First-principles data

TaTe4I (P-1) | DFT-LDA | calculated band gap 0.34 eV
YScCr2O6 (R3) | r2SCAN+U | atomic volume 10.9 A^3/atom
TaB2F8 (C2/m) | HSE06+D3(BJ) | ΔHf -2.37 eV/atom
TiSbTe4 (C2/m) | r2SCAN+rVV10 | reflectance dip wavelength 610 nm | reflectance at the dip minimum 40 %
CrTiTaO6 (P4_2nm) | r2SCAN with the gap of HSE06, with independent particles | film extinction coefficient at 365 nm 0.00 | film n at 365 nm 2.56
kesterite Ag2ZnSiS4 | r2SCAN meta-GGA | density 4.37 g/cm^3 | energy above the lowest-energy combination of other phases -16 meV atom⁻¹ | cohesive energy (E_coh) 3.58 eV/atom [experimental value: Ag2ZnSiS4 (monoclinic, Pc): density 4.366 g/cm³ (calculated from X-ray cell)]
NiMnCr2O6 (R3) | HSE06 hybrid DFT | max. abs. magnetic moment per Mn atom (within atomic spheres) 2.71 Bohr magnetons | max. abs. magnetic moment per Cr atom (within atomic spheres) 2.47 Bohr magnetons | max. abs. magnetic moment per Ni atom (within atomic spheres) 1.66 Bohr magnetons
xenotime ErPO4, point defect S_{O} | HSE06 hybrid DFT (remark: further charges may be stable; 4f levels left out) | (4+/2+) charge transition level above the VBM 0.03 eV | (4+/2+) charge transition level below the CBM 8.05 eV | (2+/0) charge transition level above the VBM 1.63 eV | (2+/0) charge transition level below the CBM 6.46 eV | (0/2-) charge transition level above the VBM 6.31 eV | (0/2-) charge transition level below the CBM 1.78 eV
Ti2MnPtSb2 (R3m) | r2SCAN meta-GGA | DOS at the Fermi level 0.31 per eV per atom
Y2ScGa2 (P4/mbm), point defect Lu_{Y}, 1 in 12 | HSE06 hybrid DFT (remark: doubtful: it includes the strain energy of another functional's geometry) | substitution energy E_sub 0.16 eV
SmDy3S6 (P2_1/m) | r2SCAN shifted to the HSE06 gap (remark: 4f levels left out) | calculated absorption threshold measured from the band-gap energy 0.63 eV | direct absorption edge (α = 10 μm⁻¹) 3.70 eV | coefficient of direct absorption for 589 nm light 0.034 per μm | ideal solar cell efficiency for a 0.5 μm thick absorber with direct absorption only 10.0 %
CuAu-I ordered InGaAs2 | r2SCAN+rVV10 | G 36 GPa | E-modulus 91 GPa